* Y₆RhZn in I4/mmm, tetragonal: DFT-r2SCAN normalized volume derivative of the magnetic moment, (V/M)(dM/dV) 0.31, bulk modulus B 53.6 GPa
* KNa₂PuCl₆ in R3, rhombohedral: r2SCAN+rVV10 shifted to the HSE06 gap ordinary index no at 589 nm (E ⊥ c) 1.61, refractive index for 589 nm light polarised parallel to the c-axis 1.60
* Ba6SrZr(BO3)6 in R-3, B vacancy: r2SCAN with HSE06 band edges (remark: further charges may be stable) N_unpaired (q = +2) 1, N_unpaired (q = +1) 0.00, N_unpaired (q = 0) 1, N_unpaired (q = -1) 0.00, N_unpaired (q = -3) 0.00
* AlVO₄ (aluminum vanadate) in C2/m, monoclinic: DFT-r2SCAN optical dielectric constant 4.71, lattice contribution to the permittivity ε_latt 14.9, optical refractive index 2.17, birefringence 0.300, R (below Eg) 0.136, electronic polarizability 8.41 Å³ per formula unit
* KAuAt₄O₁₂ in C2, monoclinic: DFT-r2SCAN formation energy -0.51 eV per atom
* In₂BP₂As in I4̄m2, tetragonal: DFT-r2SCAN Debye temperature from elastic constants 337.5 K
* Hf₂O(PO₄)₂ (hafnium oxide phosphate) in Cmce, orthorhombic, 600 K: DFT-r2SCAN upper cut-off frequency enclosing 50% of the integrated spectral thermal conductivity κ(ω) for 100 nm grains 72 cm-1, upper cut-off frequency enclosing 90% of the integrated spectral thermal conductivity κ(ω) for 100 nm grains 335 cm-1
* Y2ZnGa9 in P4/mmm: DFT-r2SCAN formation energy -0.30 eV per atom